Simulation summary

| Compound | Theory | Remark | Refractive index at a wavelength of 1550 nm |
|---|---|---|---|
| Se₈₁Si₁₄Ge₅ glass | r2SCAN with HSE06's shift | a learned potential made the glass | 2.350 |
| S₈₄Ge₁₆ glass | r2SCAN with HSE06's shift | a learned potential made the glass | 2.046 |
| Te₃₁Si₂₇Se₂₃As₁₉ glass | r2SCAN with HSE06's shift | a learned potential made the glass | 2.864 |
| amorphous Sb38Te34Se28 | r2SCAN with HSE06's shift | a learned potential made the glass | 4.089 |
| Te₄₃Sb₂₇Ge₁₆Se₁₄ glass | r2SCAN with HSE06's shift | a learned potential made the glass | 4.596 |
| Se₄₉Ge₂₉Sb₂₂ glass | r2SCAN with HSE06's shift | a learned potential made the glass | 3.610 |
| amorphous Ge16Sb13Te42Se29 | r2SCAN with HSE06's shift | a learned potential made the glass | 3.608 |
| Se₅₆Ge₂₂Sb₂₂ glass | r2SCAN with HSE06's shift | a learned potential made the glass | 3.232 |